Computed values

crystal & symmetry & method & result \\
\hline
monoclinic ZrNbSi$_{4}$ & C2/m & PBEsol & unit cell volume 371.4 Å³; number of formula units Z 4; volume per atom 15.48 Å³ \\
TaAs & P63/mmc & MACE-MPA-0 (machine-learned potential) & unit cell volume (Z = 2) 69.00 Å³ \\
hexagonal Y$_{2}$AuCuSi$_{2}$ & P-6m2 & r2SCAN & unit cell volume (6 atoms) 118.4 Å³ \\
monoclinic W$_{3}$Te$_{5}$O & Cm & rVV10 & unit cell volume (Z = 2) 450.1 Å³ \\
wurtzite InP & - & r²SCAN+rVV10 & unit cell volume 102.0 Å³; number of atoms in the cell 4 \\
monoclinic InGa$_{3}$N$_{4}$ & Cm & r2SCAN & unit cell volume 197.9 Å³; number of formula units Z 2 \\
tetragonal Ba$_{3}$Hf$_{2}$O$_{7}$ & I4/mmm & r2SCAN & unit cell volume 379.9 Å³; number of formula units Z 2 \\
tetragonal NbV$_{3}$Mo$_{4}$ & P4/mmm & r2SCAN & unit cell volume 119.2 Å³; number of atoms in the cell 8 \\
monoclinic NbP$_{2}$ & C2/m & PBEsol & unit cell volume (Z = 4) 187.3 Å³; volume per atom 15.61 Å³ \\
rhombohedral Nb$_{3}$Mo$_{3}$SnGe & R3 & optB86b-vdW & unit cell volume (hexagonal axes, Z = 3) 402.9 Å³ \\
triclinic AlIn$_{3}$N$_{2}$PAs & P1 & r2SCAN & unit cell volume 151.8 Å³; number of atoms in the cell 8; volume per atom 18.98 Å³ \\
rhombohedral AlCu & R-3m & PET-OMat-S (machine-learned potential) & unit cell volume (hexagonal axes, 6 atoms) 81.68 Å³ \\
MnFe2Co & R-3m & HISS & unit cell volume (hexagonal axes, Z = 3) 166.8 Å³ \\
layered perovskite Na$_{2}$La$_{2}$Ti$_{3}$O$_{10}$ & - & r2SCAN & unit cell volume 422.3 Å³; number of atoms in the cell 34 \\
monoclinic Sr$_{2}$ZnO$_{3}$ & C2/c & HSE06 & unit cell volume (Z = 8) 730.1 Å³; volume per atom 15.21 Å³ \\
Cd3MgS2Te2 & R3m & r²SCAN+rVV10 & unit cell volume (hexagonal axes, 24 atoms) 699.2 Å³ \\
Y2ScInO & P4/mmm & HSE06 & unit cell volume (Z = 1) 102.0 Å³ \\
tetragonal Pd$_{4}$MnNi$_{4}$ & I4/mmm & SevenNet-0 (machine-learned potential) & unit cell volume 235.8 Å³; number of formula units Z 2 \\
tetragonal BaZnAl$_{3}$ & I4mm & PBEsol & unit cell volume 220.0 Å³; number of atoms in the cell 10 \\
MnAl$_{2}$O$_{4}$ spinel & Fd-3m & PET-OMat-S (machine-learned potential) & unit cell volume 572.3 Å³; number of formula units Z 8 \\
tetragonal Ti$_{2}$Nb$_{2}$WRu$_{3}$ & P4mm & PBEsol & unit cell volume (8 atoms) 121.1 Å³; volume per atom 15.14 Å³ \\
hexagonal Zr$_{5}$CuSn$_{3}$ & P6$_{3}$/mcm & r2SCAN & unit cell volume (18 atoms) 380.3 Å³ \\
tetragonal Au$_{2}$CuSbSe$_{4}$ & I-42m & PET-MAD-S 1.6 (machine-learned potential) & unit cell volume (Z = 2) 406.1 Å³ \\
tetragonal Be$_{2}$CuInTe$_{4}$ & I-42m & r2SCAN & unit cell volume (16 atoms) 422.0 Å³ \\
rhombohedral In$_{3}$GaAlN$_{5}$ & R3m & PET-OMat-S (machine-learned potential) & unit cell volume (hexagonal axes) 422.5 Å³; number of formula units Z 3; volume per atom 14.08 Å³ \\
tetragonal Ga$_{2}$SbP & I-42d & r2SCAN & unit cell volume 386.1 Å³; number of formula units Z 4 \\
orthorhombic Ru$_{6}$Ta$_{5}$MoNi$_{4}$ & Fmm2 & r2SCAN & unit cell volume (Z = 4) 915.1 Å³; volume per atom 14.30 Å³ \\
triclinic BiSbP$_{2}$S$_{2}$ & P1 & optB88-vdW & unit cell volume 168.8 Å³; number of atoms in the cell 6 \\
Fe2P-type Pt$_{2}$Ge & - & MACE-MPA-0 (machine-learned potential) & unit cell volume (Z = 3) 141.5 Å³ \\
BaYAs & I4/mmm & PET-OMat-S (machine-learned potential) & unit cell volume (Z = 4) 350.5 Å³ \\
trigonal TiRhAl$_{2}$ & P3m1 & r2SCAN & unit cell volume (Z = 1) 61.23 Å³; volume per atom 15.31 Å³ \\
tetragonal Cs$_{2}$RbCu$_{2}$F$_{7}$ & I4/mmm & r2SCAN & unit cell volume (24 atoms) 398.6 Å³; volume per atom 16.61 Å³ \\